Computed values

Task: estimate the r²SCAN+rVV10 with HSE06 band edges result for Te on the Zn site in Zn$_2$TeSe (space group No. 8) (crystallographic site 2a located at 0.24, 0, 0.75).
Answer: (2+/+) CTL above the VBM 0.14 eV, (2+/+) CTL below the CBM 1.97 eV, (+/0) CTL above the VBM 0.72 eV, (+/0) CTL below the CBM 1.38 eV, (0/-) CTL above the VBM 1.42 eV and (0/-) CTL below the CBM 0.68 eV

Q: What does r²SCAN give for LaGdO$_2$Te (space group No. 107)?
A: The largest on-site spin moment (sphere-integrated) is 6.86 μB.